Calculated properties

RuI₃ [C2/m] by r²SCAN (remark: another spin order may be lower) → total magnetic moment 0.99 μB/formula unit
L12 AlFe₃ [Pm-3m] by PBEsol → total magnetic moment 6.72 μB/formula unit
Al₂ZnZr [I4/mmm] by r²SCAN → total magnetic moment 0.00 μB/formula unit
Co₂Cr [Immm] by PBEsol (remark: another spin order may be lower) → total magnetic moment 0.88 μB/formula unit
Be₄PtIr₄Tc [P4/mmm] by PBEsol → total magnetic moment 0.00 μB/formula unit
Te2O5 [P21] by r²SCAN+rVV10 → total magnetic moment 0.00 μB/formula unit
LaBiNb2O8 [P2] by r²SCAN → total magnetic moment 0.00 μB/formula unit
La2MgIr3 [R-3m] by PBE → total magnetic moment 0.00 μB/formula unit
MoIrP [Pnma] by r²SCAN → total magnetic moment 0.00 μB/formula unit
PaLiKTe₃ [Cmcm] by r²SCAN+rVV10 → total magnetic moment 0.00 μB/formula unit
Cr2Ir5Au [I4/mmm] by WC (remark: another spin order may be lower) → total magnetic moment 3.36 μB/formula unit
Pt₂Fe₅Ru [Cmmm] by PBEsol (remark: another spin order may be lower) → total magnetic moment 12.90 μB/formula unit
FeCuAg₂O₄ [C2/m] by r²SCAN+U → total magnetic moment 0.60 μB/formula unit
PtMn₃ [Pm-3n] by LDA (remark: another spin order may be lower) → total magnetic moment 8.39 μB/formula unit
MgB₂C₂ [Pbcn] by PBEsol → total magnetic moment 0.00 μB/formula unit
MgCuHfO4 [Imma] by PBEsol (remark: another spin order may be lower) → total magnetic moment 1.00 μB/formula unit